First-principles data

Calculations on monoclinic Cs3RbK2H6 (C2/m, No. 12) with r2SCAN+rVV10 yield an average Bader volume of Cs of 40.7 Å3, an average Bader volume of Rb of 31.2 Å3, an average Bader volume of K of 24.8 Å3 and an average Bader volume of H of 20.3 Å3.
Calculations on VRh$_6$Ge (P4/mmm, tetragonal) with r²SCAN yield an average Bader volume of V of 9.0 Å3, an average Bader volume of Rh of 14.6 Å3 and an average Bader volume of Ge of 12.3 Å3.
With r2SCAN+U, we obtain for Li3Ni5OF11 (P1) an average Bader volume of Li of 3.0 Å3, an average Bader volume of Ni of 8.9 Å3, an average Bader volume of O of 13.0 Å3 and an average Bader volume of F of 12.8 Å3.
With r2SCAN+rVV10, we obtain for KHg(CN)$_2$Cl·H$_2$O (Pnma, orthorhombic) an average Bader volume of K of 20.6 Å3, an average Bader volume of Hg of 22.4 Å3, an average Bader volume of C of 12.9 Å3, an average Bader volume of O of 19.3 Å3, an average Bader volume of N of 22.4 Å3 and an average Bader volume of H of 2.5 Å3.
With r2SCAN+rVV10, we obtain for Rb$_3$Y$_3$TiS$_8$ (R$\bar{3}$m, rhombohedral) an average Bader volume of Rb of 27.3 Å3, an average Bader volume of Y of 14.4 Å3, an average Bader volume of Ti of 9.3 Å3 and an average Bader volume of S of 32.3 Å3.
Calculations on K$_3$Li$_2$Ba$_3$Al$_4$O$_2$(BO$_3$)$_6$F (P$\bar{6}$2c, hexagonal) with r²SCAN yield an average Bader volume of F of 16.0 Å3.
Calculations on YMgPt$_2$P$_2$ (P6$_3$/mmc, hexagonal) with r²SCAN yield an average Bader volume of Y of 14.3 Å3, an average Bader volume of Mg of 5.7 Å3, an average Bader volume of Pt of 23.7 Å3 and an average Bader volume of P of 19.0 Å3.
With r2SCAN+rVV10, we obtain for KYSe2 (R-3m) an average Bader volume of K of 21.2 Å3, an average Bader volume of Y of 15.3 Å3 and an average Bader volume of Se of 38.9 Å3.
Calculations on Zr$_5$In$_3$S (P6$_3$/mcm, hexagonal) with r²SCAN yield an average Bader volume of Zr of 17.3 Å3, an average Bader volume of In of 28.8 Å3 and an average Bader volume of S of 19.9 Å3.
Calculations on C$_6$H$_6$N$_6$O$_3$ (P2$_1$/m, monoclinic) with r2SCAN+rVV10 yield an average Bader volume of C of 8.3 Å3, an average Bader volume of H of 6.3 Å3, an average Bader volume of O of 13.0 Å3 and an average Bader volume of N of 12.9 Å3.
With r2SCAN+rVV10, we obtain for C$_{16}$H$_{28}$Cl$_2$F$_6$P$_2$Pd (P$\bar{1}$, triclinic) an average Bader volume of Pd of 21.1 Å3, an average Bader volume of C of 9.1 Å3, an average Bader volume of P of 10.1 Å3, an average Bader volume of H of 6.7 Å3, an average Bader volume of Cl of 29.8 Å3 and an average Bader volume of F of 15.5 Å3.
With r²SCAN, we obtain for TiPd$_4$Sn (C2/m, monoclinic) an average Bader volume of Ti of 9.7 Å3, an average Bader volume of Pd of 17.1 Å3 and an average Bader volume of Sn of 16.8 Å3.
Calculations on Sr$_3$VN$_3$ (Cmcm, orthorhombic) with r²SCAN yield an average Bader volume of Sr of 18.7 Å3, an average Bader volume of V of 15.8 Å3 and an average Bader volume of N of 19.6 Å3.
Calculations on ZrNiAs$_2$ (P4/nmm, tetragonal) with r²SCAN yield an average Bader volume of Zr of 13.8 Å3, an average Bader volume of Ni of 11.7 Å3 and an average Bader volume of As of 19.8 Å3.
Calculations on Ce$_2$TeSe$_3$ (Pma2, orthorhombic) with r2SCAN+rVV10 yield an average Bader volume of Ce of 20.7 Å3, an average Bader volume of Te of 29.1 Å3 and an average Bader volume of Se of 29.6 Å3.
With r2SCAN+rVV10, we obtain for RhSeF (P3m1, trigonal) an average Bader volume of Rh of 15.2 Å3, an average Bader volume of Se of 20.7 Å3 and an average Bader volume of F of 12.4 Å3.